## HfO3Sr (Pnma)
a learned potential, at 300 K with vibrations, on a structure that the potential relaxed and DFT didn't results
MLIP atomic volume at 300 K with phonon contributions: 13.68 A^3/atom